| formula | space group | method | result |
|---|---|---|---|
| Ba₆Pt₂Au intermetallic | P3̄1m, No. 162 | PET-MAD-S 1.6 (machine-learned potential) | volume of the conventional unit cell 411.3 Å³; number of formula units Z 1; volume per atom 45.70 Å³ |
| VIr₃ intermetallic | P6₃/mmc, No. 194 | vdW-DF3-opt2 | volume of the conventional unit cell 110.4 Å³; number of formula units Z 2 |
| Mg8Se2S13 | R3 | HSE06 | volume of the conventional unit cell (hexagonal axes) 1365 Å³; number of atoms in the cell 69 |
| lead magnesium oxide PbMgO₂ | P4/nmm, No. 129 | SevenNet-l3i5+D3(BJ) (machine-learned potential) | volume of the conventional unit cell 121.1 Å³; number of atoms in the cell 8; volume per atom 15.14 Å³ |
| tantalum vanadium nitride Ta₄VN₅ | P6̄m2, No. 187 | HISS | volume of the conventional unit cell (10 atoms) 101.5 Å³; volume per atom 10.15 Å³ |
| half-Heusler YPtBi | - | r2SCAN+rVV10 | volume of the conventional unit cell 298.1 Å³; number of formula units Z 4 |
| lead cadmium tin telluride PbCdSn₂Te₄ | P2/m, No. 10 | PET-OMAD-S (machine-learned potential) | volume of the conventional unit cell (8 atoms) 244.6 Å³ |
| PtBrCl | P2₁/c, No. 14 | HSE06+D3 | volume of the conventional unit cell (12 atoms) 289.7 Å³; volume per atom 24.14 Å³ |
| Rb₂MoAs₂O₉ | P1̄, No. 2 | r2SCAN+rVV10 | volume of the conventional unit cell 452.8 Å³; number of formula units Z 2 |
| In₃Al₂NSb₄ | R3m, No. 160 | r2SCAN | volume of the conventional unit cell (hexagonal axes) 858.3 Å³; number of atoms in the cell 30 |
| cobalt gallium germanide Co₃Ga₂Ge₂ | Immm, No. 71 | r2SCAN | volume of the conventional unit cell 180.2 Å³; number of atoms in the cell 14 |
| potassium tungsten bromide K₂WBr₆ | Fm3̄m, No. 225 | r2SCAN | volume of the conventional unit cell 1116 Å³; number of atoms in the cell 36 |